RPA+ on HSE06's orbitals run on corundum Al2O3, V_O-mediated C_O diffusion, q = -2 (remark: At the highest saddle the closed shell isn't the lowest electronic state; this method missed its lab check) finished: activation energy for 3D migration = 5.12 eV
r2SCAN meta-GGA run on α-quartz SiO2, Ag_i diffusion, q = 0, unpaired electrons: 1 (remark: The lowest form's or the saddle's largest moves, in the smaller cell and then in HSE06, add up to over 0.8 Å, so HSE06's value is less sure) finished: barrier to migration in the [0 0 1] direction = 0.09 eV, upper bound to the energy barrier for migration in three dimensions = 0.88 eV
r2SCAN on a learned potential's paths run on BaGeO3 (#19), Ba vacancy migration, ion charge: 2, path: the easiest finished: E_mig = 1.01 eV
r2SCAN meta-GGA run on monoclinic HfO2, P_i diffusion, q = +5 finished: migration barrier in the (1 0 0) plane = 2.34 eV, upper bound to the energy barrier for migration in three dimensions = 3.40 eV
r2SCAN+U on a learned potential's paths run on AgV4O10 (#1), Ag vacancy migration, ion charge: 1, path: the easiest finished: E_mig = 0.42 eV
RPA+ on HSE06's orbitals run on wurtzite GaN, Al_i diffusion, q = +3 (remark: this method missed its lab check) finished: migration barrier in the (0 0 1) plane = 1.32 eV
HSE06 hybrid DFT run on GaP (F-43m), C migration by the interstitial mechanism, zinc-blende, charge +2 finished: migration barrier for 3D diffusion = 1.32 eV
HSE06 hybrid DFT run on zircon-type ZrSiO4, Li_i diffusion, q = +1 (remark: this method missed its lab check) finished: ΔEm ([0 0 1] direction) = 0.09 eV